Calculated properties

B3 BeTe(110)/cubic Si(110), lattice match 3 by r²SCAN+rVV10 => work per unit area to separate the interface into two free surfaces 1.31 J m⁻², shortest nearest-neighbor distance across the interface 2.23 Å, interfacial dipole energy -0.566 eV
strontium ruthenium antimonide SrRu<sub>2</sub>Sb<sub>2</sub> in I4/mmm by r2SCAN => maximum ρλ over the transport axes 30.1 ×10⁻¹⁶ Ω m²